DFT results

crystal; symmetry; case; theory; remark; result; experiment
ZnInGaSe₄; #82; -; r2SCAN+rVV10 shifted to the HSE06 gap; -; "computed onset above band gap 0.04 eV; onset of direct absorption at 10 per μm 3.20 eV; direct absorption at 589 nm 0.00 per μm; efficiency of an ideal solar cell 0.5 μm thick by direct absorption 17.5 %"; -
cobalt arsenic sulfide; #31; missing S atom (V(S)), at the allowed chemical potentials that minimize its formation energy; r2SCAN with HSE06 band edges; -; formation energy with Fermi level in mid gap 2.11 eV; -
FrCoCl3; P63/mmc; -; r2SCAN+U+rVV10; -; "field gradient Vzz (Fr) 8.25 ×10²¹ V/m²; field gradient's asymmetry (Fr) 0.00; field gradient Vzz (Co) 8.47 ×10²¹ V/m²; field gradient's asymmetry (Co) 0.00; quadrupole coupling size (Co) 86.0 MHz; highest NQR line (Co) 18.4 MHz"; -
CsFeGaF₆; #149; neutral native Ga interstitial (Gaᵢ), 27-atom simulation cell; PBEsol+DMFT; -; "largest lasting moment of a d shell in the paramagnet 3.940 μB; largest instantaneous moment of a d shell 3.950 μB"; -
Ag₈Zn₄In; #12; -; r2SCAN; -; "permittivity at 633 nm (ε1) -17; permittivity at 633 nm (ε2) 13"; -
K₆NbAs₄; #186; -; r2SCAN+rVV10; -; site moments (Nb) -0.10 μB; -
open-framework silicon (Si24); -; -; HSE06; -; "computed widest gap near the Fermi level 1.145 eV; computed gap between filled and empty levels 1.145 eV"; band gap 1.3 eV (open-framework Si24, quasidirect)
MgInBr₂Cl; #123; -; PBEsol; -; "lowest optical phonon at the zone centre (negative if imaginary) -28.56 cm⁻¹; mean electronic relative permittivity 4.596; long-wavelength refractive index (mean over directions) 2.144"; -
SrAg₂SnSe₄; #23; -; r2SCAN+rVV10; -; energy of formation -0.80 eV/atom; -
Cs2UAsSe6; P-3m1; -; r2SCAN+rVV10; -; net moment 0.00 μB/atom; -
Ca₂In; #194; -; r2SCAN; -; "shear modulus 14.2 GPa; Young's modulus 36.9 GPa; Poisson ratio 0.30; density 3.40 g/cm³; hydrostatic bulk modulus 30.4 GPa; universal anisotropy index 0.64"; -
TaWGe; #189; -; MS-B86bl; -; computed band gap 0.00 eV; -
amorphous Ta54Al29Ti17 oxide; -; -; r2SCAN+rVV10; a learned potential made the glass; "harmonic heat capacity (500 K) 0.456 J/(g K); harmonic heat capacity (600 K) 0.475 J/(g K)"; -
C₁₀H₂₄Br₆Ga₂P₂; #2; -; r2SCAN+rVV10; -; "mean Bader basin volume (Ga) 12.8 Å³; mean Bader basin volume (C) 10.5 Å³; mean Bader basin volume (P) 11.2 Å³; mean Bader basin volume (H) 6.5 Å³; mean Bader basin volume (Br) 40.6 Å³"; -
HfTi₅N₅; #12; Zr substituting for Hf (Zr(Hf)), 1 out of 4; PBEsol; -; substitution energy 0.14 eV; -
V₃SnC₂; #194; -; r2SCAN; -; bulk modulus 190 GPa; -
amorphous Ga54In26Zn20 oxide; -; -; r2SCAN+rVV10; a learned potential made the glass; "mean Born charge (Ga) 2.93 e; mean Born charge (In) 3.22 e; mean Born charge (O) -2.03 e; mean Born charge (Zn) 2.12 e"; -
La₂BiSb₂; #71; -; PBEsol+SOC; -; density of states within about 0.2 eV of the Fermi level 0.575 states/eV per atom; -
AgZn₂GaSe₄; #121; -; PBEsol, with HSE06's band energies; -; "acoustic phonons' share of the electrons' resistance, to the nearest 5% 0.00 %; momentum relaxation time of electrons 77 fs; electron mobility from full matrix elements, along the best axis 1000 cm²/(V s); size of the Seebeck coefficient with 10¹⁸ electrons per cm³, by that model 210 μV/K; electrons' density-of-states mass on HSE06's bands 0.13 mₑ; acoustic phonons' share of the holes' resistance, to the nearest 5% 5 %"; -
Ni₂RhGe; #4; -; r2SCAN; -; "mean Bader charge (Ni) 0.06 e; mean Bader charge (Rh) -0.45 e; mean Bader charge (Ge) 0.32 e"; -
Li4Ni2OF7; Cm; -; r2SCAN+U shifted to the HSE06 gap; -; "refractive index at long wavelengths 1.53; electronic permittivity 2.33; refractive index at 589 nm 1.56; birefringence at long wavelengths 0.111; birefringence at 589 nm 0.151; Abbe number 15"; -
Sc₆PdTe₂; #189; -; r2SCAN; -; net spin moment (with spin-orbit coupling) 0.52 μB per formula unit; -
V₁₅Al; #221; -; r2SCAN; -; "mean Bader basin volume (V) 13.4 Å³; mean Bader basin volume (Al) 15.9 Å³"; -
Ag₂InAlSe₄; #82; -; r2SCAN and r2SCAN+rVV10; -; static permittivity 9.6; -